DFT results

compound, symmetry, theory, result, experiment
Fr4PoSe, "P4/mmm, tetragonal", r2SCAN+rVV10 shifted to the HSE06 gap, n_∞ 2.03; high-frequency relative permittivity 4.10; refractive index at 589 nm 2.22; zero-frequency electronic birefringence Δn(0) 0.012; birefringence at 589 nm 0.018; photon energy hν at the 1 per micron onset of direct absorption 2.41 eV, -
MgF2 (magnesium difluoride), "I41/amd, tetragonal", r²SCAN, high-frequency relative permittivity 1.86; ionic part of the relative permittivity 2.50; refractive index 1.36; birefringence δ 0.009; below-gap reflectance 0.024; electronic part of the polarisability (α_el) 1.91 Å³ per formula unit, "MgF2 (P42/mnm): refractive index 1.39 (at 500 nm, wavelength approximate), size of the birefringence 0.012 (single crystal, at 589.3 nm); MgF2 (rutile, P42/mnm): electronic permittivity 1.9"